Computed values

Task: estimate the r²SCAN+U result for O'3-NaNiO₂ (No. 12).
Answer: computed bandgap 0.73 eV

Task: estimate the r²SCAN+rVV10 result for Sn₂PO₄ (No. 5).
Answer: computed bandgap 0.55 eV

Task: estimate the HSE result for WCr₂PtC (No. 123) (+1% (001) biaxial strain, out-of-plane dimension fixed).
Answer: computed bandgap 0.00 eV

Task: estimate the r²SCAN result for gamma-Zn₃(PO₄)₂.
Answer: computed bandgap 4.30 eV

Task: estimate the DFT-LDA result for K₄SiCN₄ (No. 12).
Answer: computed bandgap 1.16 eV

Task: estimate the HSE result for olivine-type Ca₂SiSe₄.
Answer: computed bandgap 3.46 eV

Q: What does BEEF-vdW give for LaAlSeS (No. 6)?
A: The computed bandgap is 0.44 eV.

Task: estimate the HSE result for VMnGaC (No. 164).
Answer: computed bandgap 0.00 eV